| crystal | space group | system | method | remark | result |
|---|---|---|---|---|---|
| Cs3Na6SbAs2O12 | I222 | +4.5% shear strain between [010] and [001] | PBEsol | doubtful | harmonic average of the effective mass of holes over crystal directions 2.168 m_e |
| monoclinic AgBO2 | C2/c, #15 | - | r2SCAN+rVV10 | - | harmonic average of the effective mass of holes over crystal directions 1.921 m_e; total energy with respect to the C2/m structure -3.25 meV atom⁻¹ |
| Ba2AuAs | R3m | - | HSE06 | doubtful | harmonic average of the effective mass of holes over crystal directions 1.620 m_e |
| triclinic AlBrClI | P1, #1 | - | rVV10 | doubtful | harmonic average of the effective mass of holes over crystal directions 1.911 m_e |
| rhombohedral F6Na3Sb | R3, #146 | - | PBEsol | doubtful | harmonic average of the effective mass of holes over crystal directions 5.345 m_e |
| trigonal Mg2Se5TeZn4 | P3, #143 | - | r2SCAN+SOC | - | harmonic average of the effective mass of holes over crystal directions 0.361 m_e |
| orthorhombic HfLu2O5 | Cmcm, #63 | - | r²SCAN | - | harmonic average of the effective mass of holes over crystal directions 1.676 m_e |
| orthorhombic CSe2 | Cmce, #64 | - | r2SCAN+D3(BJ) | - | harmonic average of the effective mass of holes over crystal directions 0.778 m_e |
| ReO3-type O3W | - | external pressure of 20 GPa | r²SCAN | doubtful | harmonic average of the effective mass of holes over crystal directions 1.566 m_e |
| trigonal As2Br2MoW | P3m1, #156 | biaxially strained by -2% in the (0001) plane | TASK | - | harmonic average of the effective mass of holes over crystal directions 1.731 m_e |
| Sc3BiSe4S2 | P21/m | - | r²SCAN | - | harmonic average of the effective mass of holes over crystal directions 0.710 m_e; ΔE_mix vs. P21/m Sc3BiS6 and P21/m Sc3BiSe6 9.729 meV atom⁻¹ |
| tetragonal Br2ClCs2IPb | I4mm, #107 | - | PBEsol | - | harmonic average of the effective mass of holes over crystal directions 0.294 m_e; maximum zone-centre vibrational frequency of the computational cell 176.5 cm^-1 |
| orthorhombic Al2LaO6Sc | Imm2, #44 | biaxially strained by +1.6% in the (001) plane | PBEsol | - | harmonic average of the effective mass of holes over crystal directions 1.185 m_e; strain energy 5.518 meV atom⁻¹; half-trace of the in-plane stress tensor (compression negative) 5.583 GPa |
| Cd2Pb3S3Se2 | Imm2 | - | vdW-DF-cx | - | harmonic average of the effective mass of holes over crystal directions 1.684 m_e |
| rhombohedral BiCsS2 | R3m, #160 | - | LDA | - | harmonic average of the effective mass of holes over crystal directions 1.319 m_e |
| triclinic AgGaMgSSe2 | P1, #1 | - | optPBE-vdW | doubtful | harmonic average of the effective mass of holes over crystal directions 1.002 m_e |